TlS (thallium monosulfide) [Fm-3m, #225] was studied in DFT (r2SCAN), where its formation energy from the elements equals -0.28 eV per atom. Measurements on TlS (I4/mcm) find a formation enthalpy of -52.72 kJ/mol (298 K). Within DFT (PBEsol), CoPd2 intermetallic [I4/mmm, #139] is found to have an EPC constant λ for minority-spin electrons of 0.70 and an electron–phonon transport coupling constant λtr for minority-spin carriers of 0.70.